Simulation summary

[DFT (PBEsol)] Sc4GeTe4 (C2/m): volume of the unit cell (18 atoms) = 459.5 Å³
[DFT (PBEsol)] Cu2In4SbPTe4 (C222): conventional cell volume (Z = 2) = 711.5 Å³
[HSE06 hybrid DFT] Ga7N3As4 (R3): unit cell volume (hexagonal axes) = 714.0 Å³, number of atoms in the cell = 42
[PET-OMat-S (machine-learned potential)] Mo3Ir (P2/m): volume of the conventional unit cell = 61.85 Å³, number of formula units Z = 1
[DFT (PBEsol)] Cu3Si2 (R-3m): conventional cell volume (hexagonal axes) = 182.3 Å³, number of formula units Z = 3, volume per atom = 12.15 Å³
[PBE+U] CuZnVO4 (P4122): volume of the unit cell (28 atoms) = 306.0 Å³
[DFT (PBEsol)] BaPtIrSi2 (I-4m2): cell volume V (Z = 2) = 204.3 Å³
[DFT (PBEsol)] stannite-type CZTS: conventional cell volume = 310.5 Å³, number of atoms in the cell = 16
[SevenNet-0 (machine-learned potential)] Ga3Co2Mn (P4/mmm) (remark: doubtful: it relaxed to a cell whose proportions differ from the given one's by over 8%): conventional cell volume (Z = 1) = 74.46 Å³
[r2SCAN meta-GGA] Ir4Zn (I4/m): unit cell volume (10 atoms) = 140.4 Å³
[r2SCAN meta-GGA] Pb7S6Se (C2/m): volume of the conventional unit cell = 757.3 Å³, number of atoms in the cell = 28
[MEAM (force field)] hcp Pd (P63/mmc): unit-cell volume = 29.46 Å³, number of atoms in the cell = 2
[MACE-MPA-0 (machine-learned potential)] AuRh2La2 (Cmmm): unit cell volume (10 atoms) = 234.7 Å³, volume per atom = 23.47 Å³
[HSE06 hybrid DFT] Al3SiCN3 (Pm): cell volume V = 82.96 Å³, number of atoms in the cell = 8, volume per atom = 10.37 Å³
[r2SCAN meta-GGA] ZnBa2Ge3 (P63/mmc): unit cell volume = 333.1 Å³, number of formula units Z = 2
[DFT (PBE)] sudburyite (PdSb) (P63/mmc): unit-cell volume = 84.56 Å³, number of formula units Z = 2
[r2SCAN meta-GGA] PbKF2Br (Cmcm): unit-cell volume = 453.1 Å³, number of atoms in the cell = 20
[DFT (PBE)] Cu5Pt (C2/m): unit cell volume (12 atoms) = 152.2 Å³
[DFT (PBEsol)] BaAg2HfO4 (C2/m): unit cell volume = 279.5 Å³, number of atoms in the cell = 16
[HSE06+D3] C2H6N4O2 (P21/c): unit-cell volume = 231.3 Å³, number of formula units Z = 2, volume per atom = 8.259 Å³
[r2SCAN meta-GGA] IrPd (R-3m): unit cell volume (hexagonal axes, 6 atoms) = 86.69 Å³
[HSE12] AlGaBNAs2 (Cm): unit cell volume (24 atoms) = 375.6 Å³
[r²SCANh] CdMgO2 (R-3m): unit-cell volume (hexagonal axes, 12 atoms) = 133.0 Å³, volume per atom = 11.08 Å³
[r2SCAN meta-GGA] IrCa2SrO5 (Immm): cell volume V = 242.3 Å³, number of formula units Z = 2
[PET-OMat-S (machine-learned potential)] AlNiPtCo2Si (I212121): cell volume (24 atoms) = 329.7 Å³
[DFT (PBEsol)] Ba3ZrTi2O9 (P-3m1): unit-cell volume (Z = 1) = 197.7 Å³
[DFT (PBEsol)] silver (R-3m): cell volume (hexagonal axes, 9 atoms) = 149.8 Å³
[MACE-MPA-0 (machine-learned potential)] CuPd3Ba3 (C2/m): unit cell volume (Z = 4) = 823.2 Å³, volume per atom = 29.40 Å³
[DFT (PBEsol)] GaAl3Cu4Ir4Zr4 (P-43m): cell volume = 244.9 Å³, number of formula units Z = 1
[DFT-LDA] CuAgSb (F-43m): unit cell volume = 219.9 Å³, number of atoms in the cell = 12
[PET-OMAD-S (machine-learned potential)] ilmenite-type magnesium metagermanate: unit cell volume (hexagonal axes, 30 atoms) = 293.7 Å³, volume per atom = 9.791 Å³
[DFT (PBEsol)] PTO (P4mm): volume of the conventional unit cell = 62.63 Å³, number of atoms in the cell = 5, volume per atom = 12.53 Å³